Simulation summary

rev-vdW-DF2 predicts that tantalum oxide (TaO) [#166] has a conventional cell volume (hexagonal axes) of 65.61 Å³ and a number of formula units Z of 3. r2SCAN+rVV10 predicts that I$_{2}$Sr$_{2}$Te [#164] has a conventional cell volume of 209.7 Å³ and a number of atoms in the cell of 5.